film of trigonal La$_2$O$_3$ (0001) on hexagonal InN (10$\bar{1}$0)
functional: r²SCAN+rVV10
work of interfacial separation: 1.43 J m-2
d$_{min}$ (film–substrate): 2.14 Å
interfacial dipole energy: -0.95 eV

HfRhSi2 (Pnma)
functional: DFT (r2SCAN)
imaginary part of the interband dielectric function at 0.5 eV: 41
imaginary part of the interband dielectric function at 0.75 eV: 30
imaginary part of the interband dielectric function at 1 eV: 21
imaginary part of the interband dielectric function at 1.25 eV: 15
imaginary part of the interband dielectric function at 1.5 eV: 11
imaginary part of the interband dielectric function at 2 eV: 19

Al (#225)
functional: PBE0
polycrystalline shear modulus G: 33.7 GPa
isotropic Young's modulus: 89.2 GPa
ν (polycrystalline): 0.323
elastic stiffness constant C$_{11}$: 135 GPa
elastic stiffness constant C$_{12}$: 58.9 GPa
elastic stiffness constant C$_{13}$: 58.9 GPa
experiment: shear modulus = 26.2 GPa (fcc, 99.996 mass% purity), Young's modulus = 70 GPa (bulk), Poisson's ratio = 0.34 (bulk), C11 = 107 GPa (cubic, single crystal, 298 K), C12 = 61.3 GPa (cubic, single crystal, 298 K)

PtP$_2$O$_7$ (#14), n-type conduction
functional: HSE06 + SOC
(PF/τ)_max (300 K): 9.6 ×10¹⁰ W/(m K² s)
(PF/τ)_max (600 K): 27 ×10¹⁰ W/(m K² s)
(PF/τ)_max (900 K): 40 ×10¹⁰ W/(m K² s)